Calculated properties

1. TbHfON in R3m, rhombohedral, (0001)-oriented surface: r2SCAN (remark: on the Tb side of (0001), with the saddle 0.94 eV below the gas) E$_a$(N$_2$(g) dissociative adsorption, r2SCAN) 0.00 eV